First-principles data

* YScMn2Si2 (space group P4mm): DFT-r2SCAN largest spin moment within a sphere 3.44 μB, mean spin splitting in the top 1 eV of filled states 0.044 eV, mean spin splitting in the bottom 1 eV of empty states 0.053 eV, largest spin polarisation of a current 31 %, best other order less best altermagnet 16 meV per magnetic atom
* Zn4FrP3 (space group P4/mmm): DFT-r2SCAN nearest neighbours (Zn–P) 2.40 Å, nearest neighbours (Fr–P) 3.78 Å
* Pd2Rh5Mn (space group I4/mmm): DFT-r2SCAN shear modulus 105 GPa, Young's modulus 273 GPa, Poisson ratio 0.30, density 11.6 g/cm³, hydrostatic bulk modulus 225 GPa, universal anisotropy index 0.53
* IrNi2Fe (space group I-4m2): DFT-r2SCAN states at Fermi level with spin-orbit coupling 0.81 per eV per atom, cohesive energy with spin-orbit coupling 5.11 eV/atom
* Ga2Pd4FeMg (space group P4/mmm): DFT-r2SCAN electrons per atom (filled shells, Fe 3d) 6.5, band centre from the Fermi level (filled shells, Fe 3d) -3.51 eV, electrons per atom (filled shells, Pd 4d) 9.4, band centre from the Fermi level (filled shells, Pd 4d) -3.58 eV, electrons per atom (filled shells, Ga 4s) 1.2, band centre from the Fermi level (filled shells, Ga 4s) -7.27 eV
* BiCoTi (space group F-43m): DFT-HSE06 calculated band gap 1.15 eV
* AgBO2 (space group Cc), silicon-on-boron substitution (Si_B): DFT-HSE06 transition level above valence band (+1/0) 0.76 eV, transition level below conduction band (+1/0) 2.01 eV, transition level above valence band (0/-1) 1.14 eV, transition level below conduction band (0/-1) 1.64 eV
* monoclinic GeS2(001) contacted by fcc Cu(111): r²SCAN+rVV10 with HSE06 band edges (remark: this method failed a lab check: a barrier's change between two metals on one substrate) electron barrier 1.45 eV, hole barrier 2.00 eV
* Ca2Os2Ge2C (space group C2/m): DFT-r2SCAN plasma frequency 3.42 eV, rms Fermi velocity 4.95 ×10⁵ m/s, resistivity times mean free path 22.2 ×10⁻¹⁶ Ω m², lowest plasma frequency 1.97 eV, highest plasma frequency 4.51 eV, resistivity times mean free path along best axis 13.3 ×10⁻¹⁶ Ω m²
* CuZn2AlS4 (space group I-42m), at 600 K: DFT-r2SCAN frequency below which heat is carried (50%) 39 cm-1, frequency below which heat is carried (90%) 70 cm-1
* trigonal Mn3B7O13F boracite, T/K = 600: r²SCAN+U lattice thermal conductivity 4.8 W/(m K), isotopically pure lattice thermal conductivity 4.9 W/(m K), lattice thermal conductivity in 100 nm grains 3.6 W/(m K), lattice thermal diffusivity 1.4 mm²/s, isochoric heat capacity 3.52 MJ/(m³ K), heat capacity weighted anharmonic linewidth percent of frequency 2.0
* Zr8NS2 (space group C2/m): DFT-r2SCAN plasma frequency 2.83 eV, rms Fermi velocity 2.55 ×10⁵ m/s, resistivity times mean free path 16.9 ×10⁻¹⁶ Ω m², lowest plasma frequency 2.42 eV, highest plasma frequency 3.06 eV, resistivity times mean free path along best axis 14.5 ×10⁻¹⁶ Ω m²
* UIrPt4 (space group F-43m): DFT-r2SCAN field gradient Vzz (U) 0.00 ×10²¹ V/m²
* La3BiO6 (space group R-3): DFT-r2SCAN net moment 0.00 μB/atom
* Nb4PdS8 (space group P6_3/mmc): DFT-r2SCAN shear modulus 39.1 GPa, Young's modulus 101 GPa, Poisson ratio 0.29, density 5.08 g/cm³, hydrostatic bulk modulus 76.0 GPa, universal anisotropy index 1.7
* CdLiI3 (space group C2/m): r²SCAN+rVV10 energy above hull 42 meV/atom, cohesive energy 2.39 eV/atom, density 4.54 g/cm³, formation energy with spin-orbit coupling -0.916 eV/atom